Calculated properties

trigonal ZnHgS₂ in P3m1, #156 was studied in DFT-r2SCAN, where its gap slope with pressure equals 29.7 meV/GPa, its calculated gap slope with log volume equals -1.92 eV, its calculated least direct gap slope with log volume equals -1.92 eV and its hydrostatic bulk modulus equals 64.7 GPa.
monoclinic Ti₆O₁₃H₂ in C2/m, #12 was studied in DFT-r2SCAN, where its gap slope with pressure equals 10.1 meV/GPa, its calculated gap slope with log volume equals -0.79 eV and its hydrostatic bulk modulus equals 78.8 GPa.